IrRu2W [Amm2, no. 38]; r2SCAN meta-GGA; λ_dip (reflectance) 690 nm; R_min at the reflectivity dip 59 %